DFT-r2SCAN predicts that Y2Ge2O7 (space group C2/m) has a unit-cell volume (Z = 2) of 310.1 Å³.

DFT-r2SCAN gives orthorhombic intermetallic La2Ni2Zn (space group Immm) a unit-cell volume (10 atoms) of 203.4 Å³.

BEEF-vdW gives spinel magnesium chromite a unit-cell volume (56 atoms) of 600.3 Å³.

Tersoff (force field) gives wurtzite ZnO (space group P63mc) a unit-cell volume of 47.17 Å³ and a number of atoms in the cell of 4.

DFT-PBEsol predicts that rhombohedral In5BAlP7 (space group R3m) has a unit-cell volume (hexagonal axes) of 953.3 Å³, a number of atoms in the cell of 42 and a volume per atom of 22.70 Å³.

DFT-r2SCAN predicts that KFe2S3 (space group Cmcm) has a unit-cell volume of 596.2 Å³, a number of atoms in the cell of 24 and a volume per atom of 24.84 Å³.

DFT-PBEsol predicts that Au6Sb3TeSe2 (space group Cm) has a unit-cell volume of 527.9 Å³ and a number of atoms in the cell of 24.

r2SCAN+D3(BJ) gives cubic CsPbF3 (space group Pm-3m) a unit-cell volume of 111.7 Å³ and a number of atoms in the cell of 5.